DFT results

crystal & method & remark & result \\
\hline
crystalline HfNbN$_2$ on an amorphous Al$_2$O$_3$ substrate, interfacial oxygen 2 nm⁻² & r2SCAN & a learned potential made the glass & Φ$_m$,vac (separated metal slab) 4.848 eV; unrelaxed work of separation 3.730 J m⁻² \\
crystalline Ta$_3$AlC$_4$ on an amorphous Al$_2$O$_3$ substrate, interfacial oxygen 7 nm⁻² & r2SCAN & a learned potential made the glass & Φ$_m$,vac (separated metal slab) 4.946 eV \\
NbZn on an amorphous ZrO$_2$ substrate & r2SCAN & a learned potential made the glass & Φ$_m$,vac (separated metal slab) 3.999 eV; unrelaxed work of separation 1.649 J m⁻² \\
crystalline NbWC$_2$ on an amorphous HfO$_2$ substrate & r2SCAN & a learned potential made the glass & Φ$_m$,vac (separated metal slab) 3.883 eV; unrelaxed work of separation 1.734 J m⁻² \\
crystalline W$_3$Os on an amorphous HfO$_2$ substrate, interfacial oxygen 4.5 nm⁻² & r2SCAN & a learned potential made the glass & Φ$_m$,vac (separated metal slab) 5.699 eV; unrelaxed work of separation 3.573 J m⁻² \\
crystalline Hf$_3$ZrC$_4$ on an amorphous ZrO$_2$ substrate, interfacial oxygen 2 nm⁻² & r2SCAN & a learned potential made the glass & Φ$_m$,vac (separated metal slab) 4.681 eV; unrelaxed work of separation 4.258 J m⁻² \\
PtRh on amorphous ZrO2 & r2SCAN & a learned potential made the glass & Φ$_m$,vac (separated metal slab) 5.028 eV; unrelaxed work of separation 1.642 J m⁻² \\
SnTa on an amorphous ZrO$_2$ substrate & r2SCAN & a learned potential made the glass & Φ$_m$,vac (separated metal slab) 4.363 eV; unrelaxed work of separation 0.571 J m⁻² \\
Nb$_3$W on an amorphous ZrO$_2$ substrate & r2SCAN & a learned potential made the glass & Φ$_m$,vac (separated metal slab) 3.908 eV; unrelaxed work of separation 3.427 J m⁻² \\